DFT results

When CaSrNI (R-3m) is calculated with SCAN+rVV10, the unit cell volume (hexagonal axes, Z = 6) is 589.7 Å³.
We ran SevenNet-l3i5 (machine-learned potential) on PtMn5 (P-62m) and found that its unit cell volume is 71.42 Å³, its number of formula units Z is 1 and its volume per atom is 11.90 Å³.
When Sn2Ni3Cu2 (C2/m) is calculated with SevenNet-l3i5 (machine-learned potential), the unit cell volume (Z = 2) is 223.9 Å³ and the volume per atom is 16.00 Å³.
When GaPO2S2 (P1) is calculated with SevenNet-0 (machine-learned potential), the unit cell volume (6 atoms) is 120.4 Å³ and the volume per atom is 20.06 Å³.
When K2B4O5(OH)4·H2O (P-1) is calculated with r2SCAN, the unit cell volume is 446.6 Å³ and the number of formula units Z is 2.
When WSr2O5 (P21/c) is calculated with r2SCAN, the unit cell volume (Z = 4) is 549.1 Å³ and the volume per atom is 17.16 Å³.
When InKS2 (I-42d) is calculated with PBE, the unit cell volume (Z = 4) is 485.3 Å³.
When Ir5La (P6/mmm) is calculated with PBEsol, the unit cell volume is 105.1 Å³ and the number of atoms in the cell is 6.
When CdZnSi2O6 (P21/c) is calculated with r2SCAN, the unit cell volume is 448.4 Å³, the number of formula units Z is 4 and the volume per atom is 11.21 Å³.
We ran rSCAN on cubic Rb2GeF6 (Fm-3m) and found that its unit cell volume (Z = 4) is 604.4 Å³.
When CsCuMoSe4 (I-4) is calculated with r2SCAN, the unit cell volume (Z = 2) is 419.6 Å³ and the volume per atom is 29.97 Å³.
When Lu2Se3 (R-3m) is calculated with r²SCAN+D3(BJ), the unit cell volume (hexagonal axes, 15 atoms) is 424.2 Å³.
We ran PET-OMat-S (machine-learned potential) on La2RuTiO6 (R-3) and found that its unit cell volume (hexagonal axes, 30 atoms) is 373.2 Å³.
When Ba3BrCl5 (Amm2) is calculated with PBEsol, the unit cell volume is 524.3 Å³ and the number of atoms in the cell is 18.
When Fe3O4Br (Cc) is calculated with PBE, the unit cell volume is 687.0 Å³ and the number of atoms in the cell is 32.
When Tc2RuPd (P63/mmc) is calculated with r2SCAN, the unit cell volume (8 atoms) is 113.1 Å³.
We ran r2SCAN on YKGeS4 (P21) and found that its unit cell volume (14 atoms) is 358.3 Å³.
We ran PBEsol on LaSi4C4 (P-6m2) and found that its unit cell volume is 162.9 Å³ and its number of formula units Z is 1.
When AgPt2V (P4/mmm) is calculated with HSE06, the unit cell volume (4 atoms) is 60.10 Å³ and the volume per atom is 15.02 Å³.
We ran r2SCAN on PdPt3Y4 (P4/mmm) and found that its unit cell volume (8 atoms) is 169.5 Å³.
When Ga2Ag3Sr (P6/mmm) is calculated with PBEsol, the unit cell volume is 121.1 Å³ and the number of formula units Z is 1.
When C16H4N2S2F6 (P-1) is calculated with r²SCAN+rVV10, the unit cell volume (Z = 1) is 344.7 Å³ and the volume per atom is 11.49 Å³.
We ran PET-OMAD-S (machine-learned potential) on MgCdZn2O4 (Pm) and found that its unit cell volume is 102.6 Å³ and its number of formula units Z is 1.
When NbGeO4 (I-4) is calculated with HSE06, the unit cell volume is 263.6 Å³ and the number of formula units Z is 2.